Simulation summary

dipotassium hexachlorotungstate (K2WCl6) (C2/m) was studied in r²SCAN+U+rVV10 shifted to the HSE06 gap, where its zero-frequency electronic refractive index equals 1.91, its electronic dielectric constant equals 3.66, its real refractive index (589 nm) equals 2.00, its birefringence Δn at long wavelengths equals 0.041, its optical birefringence at 589 nm equals 0.071 and its energy at which direct absorption first reaches 1 per micrometre equals 1.53 eV. MnFe2Sb2(PO4)6 (R-3) was studied in r²SCAN+U, where its average volume per atom equals 12.6 Å^3/atom. Rh4SiB (C2/c) was studied in r2SCAN meta-GGA, where its unscreened Drude plasma energy equals 4.14 eV, its smallest eigenvalue of the unscreened plasma frequency tensor equals 3.88 eV, its lowest-energy plasmon equals 20.33 eV, its plasmonic quality factor −ε1/ε2 at 633 nm equals 0.42, its αs (opaque sample) equals 36 % and its daylight transmittance of a 10 nm film equals 27 %. Within r²SCAN+rVV10, C7H9NO2 (P-1) is found to have an EFG Vzz (N) of -7.88 ×10²¹ V/m², a N-site field-gradient asymmetry parameter of 0.12, an unsigned quadrupole coupling constant (QCC) of N of 3.90 MHz and a frequency of the uppermost N NQR line of 3.04 MHz. Hf5CrN6 (C2/m) was studied in GGA-PBEsol (remark: not the ground state), where its formation energy equals -1.61 eV/atom. Within r²SCAN+rVV10, K2TcI2Cl4 (C2/m) is found to have an EFG Vzz (K) of -0.29 ×10²¹ V/m², a K-site field-gradient asymmetry parameter of 0.99, an unsigned quadrupole coupling constant (QCC) of K of 0.416 MHz, a frequency of the uppermost K NQR line of 0.240 MHz, an EFG Vzz (Tc) of 3.74 ×10²¹ V/m² and a Tc-site field-gradient asymmetry parameter of 0.02. Within r2SCAN meta-GGA, Ti6Sn2O (I4/mmm) (remark: elastically unstable) is found to have a ρ of 6.16 g/cc. Within r2SCAN meta-GGA, the (100) face of CaRuCoAs2 (I-4m2) (5.9 Å film) (remark: doubtful: it includes the strain energy of another functional's geometry) is found to have a γ_surf of 1.41 J m⁻².